## velikite (Cu2HgS4Sn)
r2SCAN with spin–orbit coupling results
remark: The undoped crystal's own electrons and holes change the coefficient by 10 μV/K or more up to 10¹⁹ per cm³ at 300 K, up to 10²⁰ at 600 K and up to 10²⁰ at 900 K, and the second set's often at heavier doping and lower temperature too. Those values, of which some even have their sign reversed, hang on the gap, and on giving electrons and holes the same relaxation time. r2SCAN usually makes a gap too narrow. HSE06 gives these bands a gap of 0.70 eV
undoped Seebeck coefficient (300 K): -67 μV/K
undoped Seebeck coefficient (600 K): -51 μV/K
undoped Seebeck coefficient (900 K): -46 μV/K

## BiLuSe3 (space group R3m)
HSE06 results
calculated least direct gap: 1.55 eV
calculated band gap with spin-orbit coupling: 0.66 eV
calculated least direct gap with spin-orbit coupling: 0.66 eV

## BeCsF5Mg (space group P1)
HSE06+BSE results
binding energy of the lowest direct exciton: 2.347 eV
energy of the lowest bright exciton: 5.887 eV
refractive index at 589 nm with excitons: 1.410

## GeInSe (space group R-3m)
r2SCAN+rVV10 results
rms displacement along one axis at 0 K (In): 0.042 Å
rms displacement along one axis at 0 K (Ge): 0.042 Å
rms displacement along one axis at 0 K (Se): 0.045 Å

## Ca2Ge7O16 (space group P-4b2), Al_Ge center, site 4g at 0.37 0.87 0
r2SCAN with HSE06 band edges results
zero phonon line (electron capture at charge 0): 3.37 eV
relaxation energy (electron capture at charge 0): 1.29 eV
mean phonon energy (electron capture at charge 0): 62 meV
lower bound on the Huang Rhys factor (electron capture at charge 0): 20.9
classical barrier to nonradiative capture (electron capture at charge 0): 0.83 eV
emission peak if radiative (electron capture at charge 0): 2.08 eV

## C4Hf5Ta (space group C2/m)
r²SCAN results
calculated band gap with spin-orbit coupling: 0.00 eV

## AlCo5 (space group C2/m)
r²SCAN results
resistivity times mean free path along worst axis: 9.81 ×10⁻¹⁶ Ω m²
spin polarisation of current: 67 %

## ordered In0.4Al0.6N (space group R3m)
r²SCAN results
energy of formation: -0.88 eV per atom

## AgAuGa2Te4 (space group I-4), electrons
r2SCAN with spin–orbit coupling results
remark: The undoped crystal's own electrons and holes change the coefficient by 10 μV/K or more up to 10¹⁸ per cm³ at 600 K and up to 10¹⁸ at 900 K, and the second set's often at heavier doping and lower temperature too. Those values hang on the gap, and on giving electrons and holes the same relaxation time. r2SCAN usually makes a gap too narrow. HSE06 gives these bands a gap of 0.58 eV
Seebeck coefficient at 300 K (doping 1e+18 per cm³): -103 μV/K
Seebeck coefficient at 300 K (doping 1e+19 per cm³): -41 μV/K

## MnMo2W (space group F-43m)
HSE06 results
bulk modulus: 288 GPa

## BaLiN (space group P63/mmc)
r²SCAN results
net moment: 0.00 μB per atom

## Pmmn CuTe(001) on Fm-3m LiF(100)
r2SCAN+rVV10 with HSE06 band edges results
remark: this method failed a lab check: a barrier's change between two metals on one substrate
electron barrier: 6.78 eV
hole barrier: 5.07 eV